DFT results

CsCl-type uranium monobismuthide; r²SCAN+rVV10; unscreened intraband plasma energy: 2.01 eV; lowest plasmon energy: 14.54 eV; solar absorptance αs (opaque): 50 %; daylight transmission at 10 nm thickness: 21 %; average interband ε₂ between 800 and 2500 nm: 26
Pd4Pt (I4/m); r²SCAN; unscreened intraband plasma energy: 6.07 eV; localised surface plasmon Q factor (−ε1/ε2) for 633 nm light: 0.98; solar absorptance αs (opaque): 23 %; daylight transmission at 10 nm thickness: 21 %; hyperbolic bandwidth: 0.00 eV; average interband ε₂ between 800 and 2500 nm: 49
CaMgIn4 (Immm); r²SCAN; unscreened intraband plasma energy: 4.86 eV; lowest of the three principal unscreened plasma energies: 4.32 eV; lowest plasmon energy: 11.35 eV; localised surface plasmon Q factor (−ε1/ε2) for 633 nm light: 0.37; solar absorptance αs (opaque): 32 %; daylight transmission at 10 nm thickness: 13 %
Ti2AuGa3 (Imm2); r²SCAN; unscreened intraband plasma energy: 1.96 eV; lowest of the three principal unscreened plasma energies: 1.62 eV; lowest plasmon energy: 15.19 eV; solar absorptance αs (opaque): 46 %; daylight transmission at 10 nm thickness: 24 %; hyperbolic bandwidth: 0.00 eV
Pr2MgNi2 (P4/mbm); r²SCAN; unscreened intraband plasma energy: 3.26 eV; lowest of the three principal unscreened plasma energies: 3.07 eV; lowest plasmon energy: 12.60 eV; localised surface plasmon Q factor (−ε1/ε2) for 633 nm light: 0.23; solar absorptance αs (opaque): 36 %; daylight transmission at 10 nm thickness: 21 %
Ti2MnIr (P4/mmm); r²SCAN; unscreened intraband plasma energy: 3.55 eV; lowest of the three principal unscreened plasma energies: 3.40 eV; lowest plasmon energy: 14.33 eV; solar absorptance αs (opaque): 42 %; daylight transmission at 10 nm thickness: 10 %; hyperbolic bandwidth: 0.00 eV
Y4RuIr2 (R-3m); r²SCAN; unscreened intraband plasma energy: 3.44 eV; lowest of the three principal unscreened plasma energies: 3.13 eV; lowest plasmon energy: 12.00 eV; localised surface plasmon Q factor (−ε1/ε2) for 633 nm light: 0.26; solar absorptance αs (opaque): 44 %; daylight transmission at 10 nm thickness: 34 %
Hf6AuAs2 (P-62m); r²SCAN; unscreened intraband plasma energy: 3.30 eV; lowest of the three principal unscreened plasma energies: 1.97 eV; lowest plasmon energy: 18.05 eV; solar absorptance αs (opaque): 45 %; daylight transmission at 10 nm thickness: 22 %; hyperbolic bandwidth: 0.00 eV